Computed values

compound & symmetry & case & functional & remark & result \\
\hline
V2ZnO2F8 & P-1 & - & r²SCAN+rVV10 & - & gap slope with pressure -34.6 meV/GPa; calculated gap slope with log volume 0.59 eV; calculated least direct gap slope with log volume 0.46 eV; hydrostatic bulk modulus 17.1 GPa \\
Cr5Si & P-3m1 & in the Fe5Si lattice & mBEEF & - & calculated band gap 0.00 eV \\
sinoite (disilicon dinitride oxide) & - & antisite O on the N sublattice & PBE0 & - & metastable transition level above valence band (+1/0) 5.06 eV; metastable transition level above valence band (0/-1) 4.84 eV; metastable transition level above valence band (-1/-2) 6.78 eV \\
CdMoPoO6 & P-421m & - & r²SCAN+rVV10 & - & mean electron mass 1.50 electron masses \\
Be32Co4Fe11Hf & F-43m & double counting: fixed, bands: r2scan, kelvin: 600 & r²SCAN+DMFT at 600 K with a fixed double counting, paramagnetic & - & paramagnet's gap by DMFT 0.0 eV; paramagnet's largest lasting local moment along one axis by DMFT 1.10 μB; largest instantaneous local moment along one axis by DMFT 1.95 μB \\
Zr2Ta2GeSi & P4mm & in the Ta2V2GeSi lattice & optPBE-vdW & - & density of states within about 0.2 eV of the Fermi level 0.537 states/eV per atom \\
ZrGeTeSe3 & Cmc21 & - & r²SCAN+rVV10 & - & electron mass within layers 0.59 m_e; electron density of states mass 1.4 m_e; effective density of conduction states at 300 K 4.1e+19 per cm³; distance to the next conduction band 0.00 eV; hole mass 0.63 m_e; hole mass within layers 0.61 m_e \\
EuBa2I6 & P-62m & - & r²SCAN+rVV10 & - & energy above hull 0.0 meV/atom; cohesive energy 3.75 eV/atom; density 5.58 g/cm³; formation energy with spin-orbit coupling -1.996 eV/atom \\
AuSb2S2 & P21/m & - & r²SCAN+rVV10 & - & wavelength (dip in reflectance) 600 nm; reflectance (dip in reflectance) 38 % \\
VC10N2H8F3 & I222 & - & r²SCAN+rVV10 & - & shear modulus 18.3 GPa; Young's modulus 47.6 GPa; Poisson ratio 0.30; density 1.89 g/cm³; hydrostatic bulk modulus 31.1 GPa; universal anisotropy index 12 \\
CoNb2B2 & Immm & - & DFT (r2SCAN) & - & plasma frequency 3.06 eV; rms Fermi velocity 3.01 ×10⁵ m/s; resistivity times mean free path 17.1 ×10⁻¹⁶ Ω m²; lowest plasma frequency 2.52 eV; highest plasma frequency 3.64 eV; resistivity times mean free path along best axis 12.8 ×10⁻¹⁶ Ω m² \\
C2H2O4·2H2O & P21/c & - & r²SCAN+rVV10 & - & field gradient Vzz (C) 3.64 ×10²¹ V/m²; field gradient's asymmetry (C) 0.56 \\
Zn3Pd2CoHf3 & P-62m & - & DFT (r2SCAN) & - & plasma frequency 2.20 eV; rms Fermi velocity 3.23 ×10⁵ m/s; resistivity times mean free path 33.7 ×10⁻¹⁶ Ω m²; lowest plasma frequency 1.65 eV; highest plasma frequency 3.02 eV; resistivity times mean free path along best axis 20.1 ×10⁻¹⁶ Ω m² \\
amorphous Co34P25Fe23Ta18 & - & - & DFT (r2SCAN) & a learned potential made the glass & density 9.86 g/cm³ \\
elpasolite dipotassium sodium hexafluoroaluminate & - & positive charge carriers (holes) & HSE06 + SOC & The holes are so heavy that they may hop rather than move in bands, which the calculation assumes & highest power factor over relaxation time (300 K) 28 ×10¹⁰ W/(m K² s); highest power factor over relaxation time (600 K) 31 ×10¹⁰ W/(m K² s); highest power factor over relaxation time (900 K) 29 ×10¹⁰ W/(m K² s) \\
Co2Nb2O7 & C2/m & - & r²SCAN+U & - & energy of formation -2.32 eV per atom \\
C16H16CuN2S4 & P21/c & - & r²SCAN+rVV10 & - & volume 11.1 Å³ per atom \\
Zn4Se3S & P-43m & substitutional F on the S site, at the chemical potential limit most favorable to the defect & r²SCAN with HSE06 band edges & - & formation energy with Fermi level in mid gap 0.94 eV \\
MgB3O3(OH)5·5H2O & P-1 & - & r²SCAN+rVV10 & - & elastic constant (C24) 1.1 GPa; elastic constant (C25) -4.3 GPa; elastic constant (C26) -1.7 GPa; elastic constant (C34) 7.1 GPa; elastic constant (C35) -1.8 GPa; elastic constant (C36) 0.6 GPa \\
MgAgYF6 & P42nm & - & DFT (r2SCAN) & - & electron Frohlich coupling 4.01; electron polaron binding 201 meV; electron polaron mass 1.6 m_e; hole Frohlich coupling 16.1; mean longitudinal polar phonon 47 meV \\
Ga2Sr2S5 & Pbca & (010) facet, S-terminated, with S and 2 Sr beneath, from the bulk band edges & DFT (r2SCAN) & - & surface electron affinity 2.09 eV \\
monoclinic arsenic telluride (001)/orthorhombic copper cadmium germanium sulfide (010) stack & - & - & r²SCAN+rVV10 & - & work of separation 0.28 J/m²; shortest distance across 2.46 Å; interface dipole -0.08 eV \\
sodium zinc phosphate & P21/c & antisite Na on the Zn sublattice, at the chemical potential limit most favorable to the defect & r²SCAN with HSE06 band edges & further charges may be stable & formation energy with Fermi level at valence band top (charge 0) 1.55 eV; formation energy with Fermi level at valence band top (charge -1) 3.48 eV \\
RhLiRb2H6 & P-3m1 & - & DFT (r2SCAN) & - & quadrupole coupling size (Li) 0.302 MHz; highest NQR line (Li) 0.151 MHz; field gradient Vzz (Rh) 0.99 ×10²¹ V/m²; field gradient's asymmetry (Rh) 0.00; field gradient Vzz (H) 0.98 ×10²¹ V/m²; field gradient's asymmetry (H) 0.15 \\